First-principles data

Sb2OSe2 in #12 by HSE06 + spin-orbit coupling => Seebeck coefficient S (undoped, DOS scattering, 900 K) -819 uV/K
ZnP in Pbca by r2SCAN + spin-orbit coupling (remark: The undoped crystal's own electrons and holes change the coefficient by 10 μV/K or more up to 10¹⁸ per cm³ at 900 K, and the second set's often at heavier doping and lower temperature too. Those values hang on the gap, and on giving electrons and holes the same relaxation time. r2SCAN usually makes a gap too narrow. HSE06 gives these bands a gap of 1.41 eV) => Seebeck coefficient S (undoped, DOS scattering, 600 K) 310 uV/K, Seebeck coefficient S (undoped, DOS scattering, 900 K) 256 uV/K
Ruddlesden-Popper Ba4Zr3S10 in #139 by HSE06 + spin-orbit coupling => Seebeck coefficient S (undoped, DOS scattering, 600 K) -1017 uV/K, Seebeck coefficient S (undoped, DOS scattering, 900 K) -686 uV/K
RuGa2 in #70 by r2SCAN + spin-orbit coupling (remark: The undoped crystal's own electrons and holes change the coefficient by 10 μV/K or more up to 10¹⁹ per cm³ at 600 K and up to 10¹⁹ at 900 K, and the second set's often at heavier doping and lower temperature too. Those values hang on the gap, and on giving electrons and holes the same relaxation time. HSE06 gives these bands a gap of 0.59 eV) => Seebeck coefficient S (undoped, DOS scattering, 300 K) 422 uV/K, Seebeck coefficient S (undoped, DOS scattering, 600 K) 212 uV/K, Seebeck coefficient S (undoped, DOS scattering, 900 K) 151 uV/K
arsenopyrite-type RhP2 in P21/c by r2SCAN + spin-orbit coupling (remark: The undoped crystal's own electrons and holes change the coefficient by 10 μV/K or more up to 10¹⁹ per cm³ at 600 K and up to 10¹⁹ at 900 K, and the second set's often at heavier doping and lower temperature too. Those values hang on the gap, and on giving electrons and holes the same relaxation time. r2SCAN usually makes a gap too narrow. HSE06 gives these bands a gap of 0.81 eV) => Seebeck coefficient S (undoped, DOS scattering, 300 K) 658 uV/K, Seebeck coefficient S (undoped, DOS scattering, 600 K) 385 uV/K, Seebeck coefficient S (undoped, DOS scattering, 900 K) 286 uV/K
Bi2SeS2 in #166 by HSE06 + spin-orbit coupling => Seebeck coefficient S (undoped, DOS scattering, 300 K) -1000 uV/K, Seebeck coefficient S (undoped, DOS scattering, 600 K) -522 uV/K, Seebeck coefficient S (undoped, DOS scattering, 900 K) -346 uV/K
CaCu2O4 in #53 by r2SCAN + spin-orbit coupling (remark: The undoped crystal's own electrons and holes change the coefficient by 10 μV/K or more up to 10¹⁹ per cm³ at 900 K, and the second set's often at heavier doping and lower temperature too. Those values, of which some even have their sign reversed, hang on the gap, and on giving electrons and holes the same relaxation time. r2SCAN usually makes a gap too narrow) => Seebeck coefficient S (undoped, DOS scattering, 600 K) -550 uV/K, Seebeck coefficient S (undoped, DOS scattering, 900 K) -473 uV/K
Nb2NiRuSn2 in #122 by HSE06 + spin-orbit coupling => Seebeck coefficient S (undoped, DOS scattering, 900 K) -126 uV/K
Ge3As2Te6 in #160 by r2SCAN + spin-orbit coupling (remark: The undoped crystal's own electrons and holes change the coefficient by 10 μV/K or more up to 10²⁰ per cm³ at 300 K, up to 10²⁰ at 600 K and up to 10²⁰ at 900 K, and the second set's often at heavier doping and lower temperature too. Those values hang on the overlap, and on giving electrons and holes the same relaxation time. r2SCAN can close a real gap. HSE06 gives these bands no gap) => Seebeck coefficient S (undoped, DOS scattering, 600 K) 24 uV/K, Seebeck coefficient S (undoped, DOS scattering, 900 K) 27 uV/K
Ba2Mg2As2O in #12 by r2SCAN + spin-orbit coupling => Seebeck coefficient S (undoped, DOS scattering, 900 K) -854 uV/K
La4N2S3 in #12 by r2SCAN + spin-orbit coupling => Seebeck coefficient S (undoped, DOS scattering, 900 K) -786 uV/K
Ca2PtO4 in Pbam by r2SCAN + spin-orbit coupling (remark: The undoped crystal's own electrons and holes change the coefficient by 10 μV/K or more up to 10¹⁸ per cm³ at 900 K, and the second set's often at heavier doping and lower temperature too. Those values hang on the gap, and on giving electrons and holes the same relaxation time. r2SCAN usually makes a gap too narrow. HSE06 gives these bands a gap of 2.85 eV) => Seebeck coefficient S (undoped, DOS scattering, 900 K) -257 uV/K